First-principles data

| Compound | Symmetry | Functional | Result |
|---|---|---|---|
| Na2InSn | No. 47 | r2SCAN+rVV10 | unit cell volume (4 atoms) 101.3 Å³ |
| BaMnSb2 | No. 139 | GGA-PBEsol | unit cell volume 460.0 Å³; number of formula units Z 4 |
| ordered Hg0.75Zn0.25Te | No. 7 | Stillinger-Weber (force field) | unit cell volume 516.6 Å³; number of atoms in the cell 16; volume per atom 32.28 Å³ |
| zinc-blende CdSe | F-43m | GGA-PBEsol | unit cell volume (Z = 4) 225.8 Å³ |
| Sc2NiIn | No. 123 | HSE | unit cell volume 76.55 Å³; number of atoms in the cell 4 |
| sulvanite Cu3NbSe4 | P-43m | PW91 | unit cell volume (8 atoms) 185.1 Å³; volume per atom 23.14 Å³ |
| Ti6C5N | No. 12 | LDA | unit cell volume (24 atoms) 229.5 Å³ |
| ordered CuSe1.5S0.5 | No. 6 | GGA-PBE | unit cell volume (6 atoms) 115.3 Å³; volume per atom 19.22 Å³ |
| Ba2BiNbO6 | No. 12 | HSE | unit cell volume 312.7 Å³; number of atoms in the cell 20 |
| K2Na2OI2 | I4/mmm | GGA-PBEsol | unit cell volume (Z = 2) 425.1 Å³ |
| Pb5Hf4ZrO15 | No. 148 | r²SCAN | unit cell volume (hexagonal axes) 2614 Å³; number of formula units Z 6 |
| NaCaNi2F7 | No. 74 | PBE+U | unit cell volume (Z = 4) 560.1 Å³ |
| low-cristobalite AlPO4 | C2221 | MACE-MPA-0 (machine-learned potential) | unit cell volume (24 atoms) 385.1 Å³; volume per atom 16.05 Å³ |
| MgCdGe2P4 | No. 82 | vdW-DF-cx | unit cell volume (16 atoms) 365.8 Å³; volume per atom 22.86 Å³ |
| ZrAgZn2 | No. 63 | r²SCAN | unit cell volume (Z = 4) 272.0 Å³ |
| La4GeTe3 | No. 65 | GGA-PBEsol | unit cell volume (Z = 2) 512.5 Å³ |